[r²SCAN with HSE06 band edges] orthorhombic Dy₂OS₂ (Pnma), samarium-on-dysprosium substitution, site 4c at 0.04 0.25 0.21: unpaired electron count excluding 4f shells at charge +1 = 1, unpaired electron count excluding 4f shells at charge 0 = 0.00
[r²SCAN with HSE06 band edges] tetragonal NdSF (P4/nmm), manganese-on-neodymium substitution: unpaired electron count excluding 4f shells at charge +3 = 3
[r²SCAN with HSE06 band edges] LiZn(CO3)(OH) (Pmn21), Er on Li's site (remark: further charges may be stable): unpaired electron count excluding 4f shells at charge +2 = 0.00, unpaired electron count excluding 4f shells at charge +1 = 1, unpaired electron count excluding 4f shells at charge 0 = 0.00
[r²SCAN with HSE06 band edges] triclinic Ag₆Mo₁₀O₃₃ (P1̄), neodymium-on-silver substitution, site 2i at 0.16 0.48 0.21 (remark: further charges may be stable): unpaired electron count excluding 4f shells at charge +2 = 0.00, unpaired electron count excluding 4f shells at charge +1 = 1
[r²SCAN with HSE06 band edges] TbPO4 (I41/amd), Ca on Tb's site (remark: further charges may be stable): unpaired electron count excluding 4f shells at charge 0 = 1, unpaired electron count excluding 4f shells at charge -1 = 0.00
[r²SCAN with HSE06 band edges] triclinic SrSi₇P₁₀ (P1), samarium-on-strontium substitution: unpaired electron count excluding 4f shells at charge +1 = 0.00, unpaired electron count excluding 4f shells at charge 0 = 1
[r²SCAN+rVV10 with HSE06 band edges] I-copper tungsten sulfide (I4̄2m), neodymium-on-copper substitution (remark: further charges may be stable): unpaired electron count excluding 4f shells at charge +2 = 0.00, unpaired electron count excluding 4f shells at charge +1 = 1
[r²SCAN with HSE06 band edges] orthorhombic Li₆NBr₃ (Ibca), promethium-on-lithium substitution, site 16f at 0.18 0.14 0.69: unpaired electron count excluding 4f shells at charge +2 = 0.00, unpaired electron count excluding 4f shells at charge +1 = 1, unpaired electron count excluding 4f shells at charge 0 = 2, unpaired electron count excluding 4f shells at charge -1 = 1